Simulation summary

Calculations on Vac_Cs in orthorhombic B2CsNbO6 (Pmn21) with r²SCAN with HSE06 band edges (remark: further charges may be stable) yield a ZPL (e⁻ capture at q = 0) of 3.59 eV, a Franck–Condon relaxation energy on electron trapping by the 0 charge state of 1.72 eV, an average phonon energy for electron capture in charge state 0 of 80 meV, a classical energy barrier to non-radiative electron capture by the defect in charge state 0 of 0.50 eV, an emission peak energy for radiative electron capture in charge state 0 of 1.86 eV and an emission FWHM at room temperature for electron capture in charge state 0 of 0.91 eV.

Calculations on tetragonal AsLiNPa (P4/nmm) with r2SCAN yield a bulk modulus K of 95 GPa.

With rev-vdW-DF2, we obtain for cubic CaCdF6Rb2 (Fm-3m) an enthalpy of formation of -3.05 eV/atom.

Calculations on LiLaNdSbO6 (P-1) with r2SCAN yield a mean atomic volume of 12.7 Å3/atom.

With MACE-MPA-0 (machine-learned potential), we obtain for trigonal Au2CoInPd (P3m1) an arithmetic mean of the Voigt and Reuss shear moduli of 22.05 GPa, a Hill-averaged Young's modulus of 61.59 GPa, a single-crystal elastic constant C11 of 134.3 GPa, a single-crystal elastic constant C12 of 98.52 GPa, a single-crystal elastic constant C13 of 69.94 GPa and a single-crystal elastic constant C33 of 149.5 GPa.

With r2SCAN, we obtain for cubic CoGeIrMn (F-43m) (at 3 GPa) (remark: without LO-TO splitting) a top zone-centre optical mode of 263 cm-1.

With PBEsol, we obtain for Ba3Lu2O6 (I4/mmm) a computed direct gap Eg,dir of 2.547 eV.

Calculations on the (10-10) surface of Ca2H3Br (P-3m1) (10.0 Å film) with MGGAC yield a valence band maximum below the vacuum level of 3.77 eV.

With r²SCAN+rVV10, we obtain for cubic Al5CuTe8 (F-43m) an average electron effective mass of 0.63 mₑ.

Calculations on monoclinic Ce2NiF10·8H2O (P21/c) with r²SCAN+U+rVV10 yield an E above hull of 0.0 meV per atom and a mass per unit volume of 3.42 g/cm^3.

Calculations on tetragonal Ni4P4V5 (I4/m) with r2SCAN yield an unscreened Drude ħω_p of 2.34 eV, a lowest-energy plasmon of 22.01 eV, a solar absorptance αs (opaque) of 43 %, a visible light transmittance of a 10 nm film of 24 %, a hyperbolic window width of 0.00 eV and a mean imaginary part of the interband dielectric function from 800 to 2500 nm of 44.

With r²SCAN+rVV10, we obtain for rhombohedral O2Pa2SSe2 (R-3m) a ΔE(VB1–VB2) of 0.00 eV.

With r2SCAN, we obtain for the (1 0 4) surface plane of tetragonal AgMg3Sr4 (P4/mmm) (AgMg3Sr4 termination above AgMg3Sr4) an electron work function of 2.84 eV.

With r2SCAN, we obtain for PdPtCuGa (Pmmm) an interband part of Im ε(ω) at a photon energy of 0.5 eV of 29, an interband part of Im ε(ω) at a photon energy of 0.75 eV of 61, an interband part of Im ε(ω) at a photon energy of 1 eV of 64, an interband part of Im ε(ω) at a photon energy of 1.25 eV of 38, an interband part of Im ε(ω) at a photon energy of 1.5 eV of 28 and an interband part of Im ε(ω) at a photon energy of 2 eV of 21.

With r2SCAN, we obtain for cubic Rh2Se4Zn (Fd-3m) (at 600 K) a frequency at 50% cumulative lattice thermal conductivity of 46 cm-1 and a frequency at 90% cumulative lattice thermal conductivity of 119 cm-1.

With r²SCAN+rVV10, we obtain for Na3ScPu2Te6 (C2/m) an E above hull of 6 meV per atom, a cohesion energy of 3.88 eV/atom, a mass per unit volume of 6.08 g/cm^3 and a ΔHf (incl. SOC) of -1.351 eV/atom.